| crystal | symmetry | method | result |
|---|---|---|---|
| Ba-Zn compound Ba₃Zn₅ | P6₃/mmc | r2SCAN | elastic constant (C11) 46.7 GPa; elastic constant (C12) 23.4 GPa; elastic constant (C13) 21.5 GPa; elastic constant (C33) 60.8 GPa; elastic constant (C44) 14.8 GPa |
| rubidium silver selenide RbAg₅Se₃ | P4/nbm | r2SCAN | elastic constant (C11) 49.1 GPa; elastic constant (C12) 36.8 GPa; elastic constant (C13) 30.6 GPa; elastic constant (C33) 54.3 GPa; elastic constant (C44) 11.2 GPa; elastic constant (C66) 21.1 GPa |
| HfO₇Si₂Sr | P2₁/c | r2SCAN | elastic constant (C46) -12.2 GPa |
| AsSn₄Te₇ | P3̄m1 | r2SCAN+rVV10 | elastic constant (C11) 70.6 GPa; elastic constant (C12) 24.8 GPa; elastic constant (C13) 23.6 GPa; elastic constant (C33) 40.0 GPa; elastic constant (C44) 7.0 GPa; elastic constant (C14) 4.5 GPa |
| C6H11O5N | P1 | r2SCAN+rVV10 | elastic constant (C45) 0.3 GPa; elastic constant (C46) 0.8 GPa; elastic constant (C56) -0.2 GPa |
| Cl₈H₂TcTl | C2/m | r2SCAN+rVV10 | elastic constant (C46) 0.0 GPa |
| lanthanum copper germanide La₃Cu₂Ge₄ | C2/m | r2SCAN | elastic constant (C11) 146 GPa; elastic constant (C12) 51.0 GPa; elastic constant (C13) 42.3 GPa; elastic constant (C22) 161 GPa; elastic constant (C23) 53.5 GPa; elastic constant (C33) 158 GPa |
| Cs2WO4 | Pnma | r2SCAN | elastic constant (C44) 1.1 GPa; elastic constant (C55) 11.4 GPa; elastic constant (C66) 8.3 GPa |